{"formula": "ErLiO2", "sg": "P2_1/c", "xc": "DFT-r2SCAN", "elastic tensor component C46 [GPa]": -0.9}
{"formula": "Au3Cu on ZnO(000-1)", "xc": "r2SCAN with HSE06 band edges", "remark": "this method failed its lab check", "ΦBn [eV]": 0.70, "ΦBp [eV]": 1.79}
{"formula": "B3 BeTe", "xc": "MPB, on r2SCAN with the gap of HSE06", "short-wavelength limit of anomalous group-velocity dispersion in a waveguide [nm]": 613}
{"formula": "Ni8Ga", "sg": "I4/mmm", "xc": "PBEsol+DMFT", "maximum long-time d-shell magnetic moment in the paramagnetic phase [Bohr magnetons]": 0.244, "largest unscreened (instantaneous) d-shell local moment [Bohr magnetons]": 1.030, "quasiparticle mass renormalization": 2.019}
{"formula": "α-O8V2Zn3", "case": "Fe substituting for vanadium, 1 out of 4", "xc": "DFT-PBEsol", "cell spin magnetic moment [Bohr magnetons]": 3, "maximum spin magnetic moment on a single atom [Bohr magnetons]": 1.993}
{"formula": "Hg2Zn2STe3", "sg": "Cm", "xc": "revPBE0", "calculated widest band gap in the vicinity of the Fermi level [eV]": 1.356, "calculated occupied-unoccupied gap [eV]": 1.356}
{"formula": "CuO8W2Yb", "sg": "P2/c", "case": "600 K", "xc": "DFT-r2SCAN", "phonon frequency below which 50% of the heat is carried [cm^-1]": 50, "phonon frequency below which 90% of the heat is carried [cm^-1]": 290}
{"formula": "CsPbMn2Cl8", "sg": "P-3", "xc": "r2SCAN+U+rVV10", "enthalpy of formation [eV atom⁻¹]": -1.49}
{"formula": "(110) IrMgSc2 surface", "sg": "Fm-3m", "case": "11.7 Å thick film", "xc": "DFT-HSE06", "density of states within about 0.2 eV of the Fermi energy [states/eV per atom]": 0.643}
{"formula": "CaCuP", "sg": "P6_3/mmc", "case": "C substituting for P, in the growth environment that most promotes this defect", "xc": "r2SCAN with HSE06 band edges", "remark": "further charges may be stable", "defect formation energy E^f for a mid-gap Fermi level [eV]": 1.65}
{"formula": "ClEu2H2I", "sg": "P4mm", "xc": "DFT-r2SCAN", "⟨q_Bader⟩(Eu) [e]": 1.48, "⟨q_Bader⟩(H) [e]": -0.70, "⟨q_Bader⟩(I) [e]": -0.74, "⟨q_Bader⟩(Cl) [e]": -0.82}
{"formula": "As4HfMgSc2", "sg": "I4/mmm", "xc": "DFT-r2SCAN", "modulus of rigidity (G) [GPa]": 59, "tensile modulus [GPa]": 146}
{"formula": "Al5S12Y3", "sg": "Ia-3d", "xc": "r2SCAN shifted to the HSE06 gap", "photon energy at which the direct absorption coefficient reaches 10 μm⁻¹ [eV]": 4.00, "direct contribution to the absorption coefficient at 589 nm [per μm]": 0.00, "ideal solar cell efficiency for a 0.5 μm thick absorber with direct absorption only [%]": 1.3}
{"formula": "PdSi on Si(111), with interfacial P", "xc": "DFT-r2SCAN", "energy per unit interface area [J/m2]": 0.82}
{"formula": "CuFeKSe2", "sg": "I-4m2", "xc": "DFT-r2SCAN", "calculated Eg (direct) [eV]": 0.61}
{"formula": "IrSSb", "sg": "Pca2_1", "case": "300 K", "xc": "DFT-r2SCAN", "upper cut-off frequency enclosing 50% of the integrated spectral thermal conductivity κ(ω) for 100 nm grains [cm^-1]": 84, "upper cut-off frequency enclosing 90% of the integrated spectral thermal conductivity κ(ω) for 100 nm grains [cm^-1]": 132}
{"formula": "AuIRb2", "sg": "R-3m", "xc": "r2SCAN+rVV10", "mean Rb Bader volume [Å3]": 30.0, "mean Au Bader volume [Å3]": 54.2, "mean I Bader volume [Å3]": 62.6}
{"formula": "CsLi2Cl2F", "sg": "Cmcm", "xc": "r2SCAN+rVV10", "me* along b [m_0]": 0.46, "electron effective mass along the a axis [m_0]": 0.48, "me*[001] [m_0]": 0.54}
{"formula": "Pd6Te2V", "sg": "I4mm", "case": "double counting: fixed, bands: pbesol, kelvin: 600", "xc": "PBEsol+DMFT at 600 K with a fixed double counting", "magnetic-ion PDOS normalized to the total DOS at the poorer DMFT gap edge (0 when the gap is absent or determined by a wide band) [%]": 0.00}
{"formula": "AgAu2Ba6Ir", "sg": "R3", "xc": "DFT-r2SCAN", "unscreened plasma frequency [eV]": 1.67, "RMS Fermi velocity [×10⁵ m/s]": 3.03, "smallest intraband plasma frequency [eV]": 1.44, "plasma frequency along the direction where it is highest [eV]": 2.06}
{"formula": "MgSe2O5", "sg": "Pbcn", "case": "Al on Mg's site", "xc": "r2SCAN with HSE06 band edges", "FWHM at 300 K of the luminescence from hole capture by a centre of charge 0 [eV]": 0.77}
{"formula": "Cr2AlC(0001) on an In2S3(001) substrate", "xc": "r2SCAN+rVV10", "remark": "this method failed a lab check: work of separation", "ideal work of separation [J/m2]": 2.77}
{"formula": "AgBaPdSn2", "sg": "P4/nmm", "xc": "DFT-r2SCAN", "density of states at the Fermi level with spin-orbit coupling [per eV per atom]": 0.48}
{"formula": "CuGaHfPt", "sg": "F-43m", "xc": "DFT-r2SCAN", "average interband contribution to Im(ε) in the 800–2500 nm range": 16}
{"formula": "Cu6Se8TiV", "sg": "P-4m2", "xc": "DFT-r2SCAN", "imaginary part of the interband dielectric function at 3 eV": 10, "imaginary part of the interband dielectric function at 5 eV": 4.4}
{"formula": "amorphous Sb40Ge10Se50", "xc": "r2SCAN with HSE06's shift", "remark": "a learned potential made the glass; this method failed a lab check: Tauc gap, between like materials", "calculated band gap energy by the Tauc method [eV]": 0.945}
{"formula": "CoHf3SSeTi3", "sg": "P-6", "case": "(0001) plane strained biaxially by -0.8%", "xc": "DFT-r2SCAN", "unit-cell parameter a [angstrom]": 6.976, "cell length c [angstrom]": 3.454, "theoretical density [g/cm³]": 9.685, "mean nearest-neighbour distance [angstrom]": 2.565, "shortest Se–X distance (X in the first shell) [angstrom]": 2.711, "longest Se bond length in the first coordination shell [angstrom]": 2.773}
{"formula": "AlBeF5", "sg": "C2/c", "xc": "DFT-r2SCAN", "hole effective mass along [101] [m_0]": 3.7, "hole effective mass along [10−1] [m_0]": 4.6, "hole eff. mass (b direction) [m_0]": 9.5}
{"formula": "Cl6NY3", "sg": "P-1", "xc": "DFT-r2SCAN", "electron effective mass at 8° from the normal to the bc plane [m_0]": 2.6, "electron effective mass along a direction 15° from [001] [m_0]": 4.1, "electron effective mass m* along a direction tilted 20° from the reciprocal axis b* [m_0]": 7.0}
{"formula": "Ga2SeTe2", "sg": "Imm2", "xc": "r2SCAN+rVV10", "elastic tensor component C11 [GPa]": 78.2, "elastic tensor component C12 [GPa]": 5.9, "elastic tensor component C13 [GPa]": 17.7, "elastic tensor component C22 [GPa]": 85.6, "elastic tensor component C23 [GPa]": 18.9, "elastic tensor component C33 [GPa]": 39.1}
{"formula": "FMnO", "sg": "R-3m", "xc": "r2SCAN+U", "mean Mn Bader volume [Å3]": 8.2, "mean O Bader volume [Å3]": 11.7, "mean F Bader volume [Å3]": 10.5}
{"formula": "AsCoV", "sg": "Pnma", "xc": "DFT-r2SCAN", "K0 [GPa]": 171}